Computed values

Zr3Cu2Zn [No. 227] was studied in r²SCAN, where its electron count per formula unit in the interstitial region equals 0.09.

Within r²SCAN, Ba2SrSn2 [P4/mbm] is found to have an electron count per formula unit in the interstitial region of 0.15.

Ba6Ir2Au [No. 162] was studied in r²SCAN, where its electron count per formula unit in the interstitial region equals 0.13.

Sr6InSi2 [No. 71] was studied in r²SCAN, where its electron count per formula unit in the interstitial region equals 0.64.

Y3PtO [No. 63] was studied in r²SCAN, where its electron count per formula unit in the interstitial region equals 0.14.

Within r²SCAN, Y3FeSe [P21/m] is found to have an electron count per formula unit in the interstitial region of 0.18.

Within r²SCAN, Li13Cd3 [No. 38] is found to have an electron count per formula unit in the interstitial region of 0.90.

Within r²SCAN+rVV10, Ba6BiSe4 [No. 63] is found to have an electron count per formula unit in the interstitial region of 0.18.